At the PBEsol level, Cd3Hg2Zn2S7 [R3m] shows an electron effective mass of 0.07 electron masses. At the PBEsol level, the (101) ZrSb2 surface [No. 140] shows a work function of 4.60 eV. According to r2SCAN, TiGaSi [Cmcm] (at 12 GPa) has a lowest optical phonon at the zone centre (negative if imaginary) of 129.7 cm⁻¹. According to r²SCAN with HSE06 band edges, substitutional magnesium on the sodium site in beta-NaGaO2 (remark: further charges may be stable) has a transition level above valence band (+1/0) of 4.53 eV and a transition level below conduction band (+1/0) of 0.13 eV.